{"compound": "YScO3", "space_group": "R3c, #161", "method": "GGA-PBEsol", "unit cell volume (hexagonal axes, 30 atoms) [Å³]": 378.7, "volume per atom [Å³]": 12.62}
{"compound": "TiMoSi", "space_group": "P-62m", "method": "r2SCAN meta-GGA", "unit cell volume (Z = 3) [Å³]": 135.0, "volume per atom [Å³]": 15.00}
{"compound": "SnSi3O8", "space_group": "Cmmm, #65", "method": "GGA-PBEsol", "unit cell volume [Å³]": 215.6, "number of formula units Z": 2}
{"compound": "Mg3Ga2Cl8", "space_group": "C2/m, #12", "method": "r²SCAN+rVV10", "unit cell volume [Å³]": 658.1, "number of atoms in the cell": 26}